Simulation summary

crystal & symmetry & method & theoretical widest DOS gap near the Fermi level E$_{F}$ [eV] & theoretical energy gap between occupied and unoccupied states [eV] \\
\hline
MgPb2Sn2S5 & R3m & GW (G0W0@r2SCAN) & 0.221 & 0.221 \\